When ZnNb4Ti4 (I4/mmm, #139) is calculated with r2SCAN, the modulus of the niobium nuclear quadrupole coupling e²Qq/h is 23.0 MHz, the frequency of the uppermost Nb NQR line is 3.64 MHz, the V_zz at the Zn nucleus is 1.73 ×10²¹ V/m², the EFG asymmetry parameter η at the Zn site is 0.00, the modulus of the zinc nuclear quadrupole coupling e²Qq/h is 5.09 MHz and the frequency of the uppermost Zn NQR line is 1.53 MHz.

We ran r2SCAN on La2NbO5 (I4/m) and found that its mean atomic volume is 15.6 A^3/atom.

We ran r2SCAN on SnInPtCa (Cmc2_1, #36) and found that its mean atomic volume is 22.6 A^3/atom.

We ran r2SCAN+rVV10 on Rb2Ba2SbP (Cmm2) and found that its mean atomic volume is 45.6 A^3/atom.

We ran r2SCAN on MnScSb2 (P4/nmm, #129) and found that its single-crystal elastic constant C11 is 121 GPa, its single-crystal elastic constant C12 is 61.5 GPa, its single-crystal elastic constant C13 is 36.9 GPa, its single-crystal elastic constant C33 is 106 GPa, its single-crystal elastic constant C44 is 36.2 GPa and its single-crystal elastic constant C66 is 55.5 GPa.

We ran r2SCAN on AlInHf4 (C2/m, #12) and found that its average interband dielectric loss factor ε″ over the 800–2500 nm band is 33.

When Ga8Se5S3 (P3m1, #156) (at 2 GPa) is calculated with HSE06+D3, the dilatation ΔV/V is -6.859 %.

We ran r2SCAN on CdMg2O3 (P-3m1, #164) (+1.6% biaxial strain in the (10-10) plane, other dimensions held) and found that its avg. NN distance r_NN is 2.167 Å, its shortest Cd–X distance (X in the first shell) is 2.352 Å and its largest Cd–ligand distance in the first coordination shell is 2.358 Å.

We ran r2SCAN on ThLiCsO3 (Cmcm, #63) and found that its electron m* (∥ a) is 0.88 m_0, its conduction-band effective mass along c is 1.7 m_0 and its electron mass parallel to the b-axis is 11 m_0.

We ran AM05 on V2Ru3Zn (P4/mmm) and found that its mean atomic volume is 13.1 A^3/atom.

When C18H15Cl6NO5 (P1, #1) is calculated with HSE06, the calculated minimum direct energy gap is 4.05 eV and the calculated band-gap energy (incl. SOC) is 4.04 eV.

When ScPd2AgAl2 (P-3m1) is calculated with r2SCAN, the worst-axis resistivity scaling figure of merit ρ_0 × λ is 14.6 ×10⁻¹⁶ Ω m².

When the point defect Pb_{Te}^{0} in Pb4SSe2Te (Cmmm, #65) (32-atom cell) is calculated with r2SCAN+rVV10, the total spin magnetic moment of the cell is 1.941 μ_B and the maximum local spin moment is 0.546 μ_B.

When AlZnRh2 (P4/mmm, #123) is calculated with MACE-MPA-0 (machine-learned potential), the lowest optical phonon frequency at Γ (imaginary shown as negative) is 126.8 cm⁻¹.

We ran PBEsol on InAg (P6/mmm, #191) and found that its density of electronic states g(E) within roughly 0.2 eV on either side of the Fermi level is 0.379 states/eV per atom.

We ran r2SCAN on PbGe3 (R3m) and found that its density of electronic states g(E) within roughly 0.2 eV on either side of the Fermi level is 0.105 states/eV per atom.